First-principles data

BiAgO$_2$ (No. 11) by r2SCAN+rVV10 -> hole density of states mass 2.6 m_e, effective density of valence states at 300 K 1.1e+20 per cm³, distance to the next valence band 0.38 eV
MnPt2Se6 (C2/m) by r2SCAN+rVV10 -> hole density of states mass 2.9 m_e, effective density of valence states at 300 K 1.2e+20 per cm³, distance to the next valence band of its spin 0.13 eV
Mg3(TeO3)2Br2 (C2/m) by r2SCAN+rVV10 -> hole density of states mass 6.2 m_e, effective density of valence states at 300 K 3.9e+20 per cm³, distance to the next valence band 0.09 eV
IrInF$_6$ (No. 12) by r2SCAN+rVV10 -> hole density of states mass 11 m_e, effective density of valence states at 300 K 9e+20 per cm³, distance to the next valence band 0.04 eV